First-principles data

Task: estimate the DFT-r2SCAN result for CaSi2Zn2 [P4/nmm, no. 129].
Answer: interband contribution to ε2 at 3 eV 25 and interband contribution to ε2 at 5 eV 7.0

Task: estimate the r2SCAN + spin-orbit coupling result for free carriers (electrons) in AlBaFGe [P4/nmm, no. 129] (remark: The undoped crystal's own electrons and holes change the coefficient by 10 μV/K or more up to 10²⁰ per cm³ at 300 K, up to 10²⁰ at 600 K and up to 10²⁰ at 900 K, and the second set's often at heavier doping and lower temperature too. Those values, of which some even have their sign reversed, hang on the overlap, and on giving electrons and holes the same relaxation time. r2SCAN can close a real gap. HSE06 gives these bands no gap).
Answer: maximum PF/τ at room temperature 2.3 ×10¹⁰ W/(m K² s), maximum PF/τ at 600 K 8.6 ×10¹⁰ W/(m K² s) and maximum PF/τ at 900 K 16 ×10¹⁰ W/(m K² s)